Simulation summary

We ran DFT (PBEsol) on TaNb3C2 in Pmn21 and found that its DOS within ~0.4 eV of E$_{F}$ is 0.417 states/eV per atom.
We ran HSE06 with spin–orbit coupling on free holes in Ag1 Au1 F6 in R-3 and found that its peak thermoelectric power factor per relaxation time at 300 K is 67 ×10¹⁰ W/(m K² s), its peak thermoelectric power factor per relaxation time at 600 K is 120 ×10¹⁰ W/(m K² s) and its peak thermoelectric power factor per relaxation time at 900 K is 140 ×10¹⁰ W/(m K² s).
We ran hybrid DFT (HSE06) on Ag1 Rh2 Y3 in P4/mmm (under biaxial strain of +1.5% in the (001) plane) and found that its lowest zone-center optical phonon frequency (negative if imaginary) is 53.10 cm^-1.
We ran DFT (PBEsol) on K2Al2Po3Te in Fmm2 and found that its mean high-frequency relative permittivity is 7.914 and its isotropically averaged refractive index n(λ → ∞) is 2.813.
We ran hybrid DFT (HSE06) on RbFeSe2 in C2/c and found that its calculated band gap E$_{g}$ is 2.0 eV.
When CuSbTe in C2/m is calculated with r²SCAN+rVV10, the formation energy per atom is 0.0 eV/atom.
When C1 F1 S1 Sc3 in P2$_{1}$/m is calculated with DFT (r2SCAN), the convex hull distance ΔE$_{hull}$ is 91 meV/atom, the cohesive energy (E$_{coh}$) is 5.84 eV/atom and the density is 3.54 g/cc.
When Ag2 Cl6 Hf1 in P-31m is calculated with PET-OMAD-S+D3(BJ) (machine-learned potential), the elastic stiffness c44 is 4.24 GPa and the Voigt-Reuss-Hill Poisson ratio ν$_{VRH}$ is 0.362.
When the Ag$_\text{Zr}$ defect in Co7 Ge6 Zr4 in Im-3m (1/8 substitution) is calculated with DFT (r2SCAN), the DOS within ~0.4 eV of E$_{F}$ is 0.436 states/eV per atom.
When CaFeTeO6 in P-31c is calculated with r²SCAN+U, the stiffness matrix element C$_{11}$ is 229 GPa, the stiffness matrix element C$_{12}$ is 112 GPa, the stiffness matrix element C$_{13}$ is 57.8 GPa, the stiffness matrix element C$_{33}$ is 121 GPa, the stiffness matrix element C$_{44}$ is 45.8 GPa and the stiffness matrix element C$_{15}$ is 15.6 GPa.
When the P$_\text{Si}$ defect in amorphous N$_{0.5714}$Si$_{0.4286}$ is calculated with hybrid DFT (HSE06) (remark: this method missed its lab check in oxides; a learned potential made the glass; only 3 of 6 sites gave a value), the 1σ site-to-site variation in the vertical trap level above E$_{V}$, charge state change 0 to +1 is 0.93 eV, the 1σ site-to-site variation in the vertical trap level above E$_{V}$, charge state change 0 to -1 is 0.76 eV and the 1σ site-to-site variation in the vertical trap level above E$_{V}$, charge state change -1 to 0 is 0.32 eV.
We ran DFT (r2SCAN) on Cr1 Fe1 Ni2 in P4/mmm and found that its absorptive part of the interband relative permittivity at 0.5 eV is 44, its absorptive part of the interband relative permittivity at 0.75 eV is 30, its absorptive part of the interband relative permittivity at 1 eV is 41, its absorptive part of the interband relative permittivity at 1.25 eV is 49, its absorptive part of the interband relative permittivity at 1.5 eV is 50 and its absorptive part of the interband relative permittivity at 2 eV is 46.
When At3 K1 Na2 in I4/mmm is calculated with r²SCAN+rVV10, the convex hull distance ΔE$_{hull}$ is 22 meV/atom, the density is 5.01 g/cc and the ΔE$_{f}$ with SOC is -1.201 eV/atom.
We ran DFT (r2SCAN) on RbPt(SO4)2 in P-1 (at 300 K) and found that its frequency ω at which the normalized cumulative κ$_{L}$ reaches 50% is 47 cm^-1 and its frequency ω at which the normalized cumulative κ$_{L}$ reaches 90% is 386 cm^-1.
When H3 S1 Tl1 in Pmc2$_{1}$ is calculated with r²SCAN+rVV10, the electric field gradient V$_{zz}$ at Tl is 5.75 ×10²¹ V/m², the asymmetry parameter of the electric field gradient at Tl is 0.34, the electric field gradient V$_{zz}$ at S is 15.6 ×10²¹ V/m², the asymmetry parameter of the electric field gradient at S is 0.03, the abs(C$_{Q}$) for S is 26.2 MHz and the highest nuclear quadrupole resonance frequency of sulfur is 13.1 MHz.
We ran r²SCAN+rVV10 on F-43m CuBr(110) deposited on I-42d ZnGeAs$_{2}$(110) (remark: this method missed its lab check) and found that its valence-band edge of CuBr above that of ZnGeAs$_{2}$ is 0.19 eV and its conduction-band edge of CuBr above that of ZnGeAs$_{2}$ is 0.46 eV.